First-principles data

LiAg2TaSe4 (P-42m); r²SCAN; K_0 16 GPa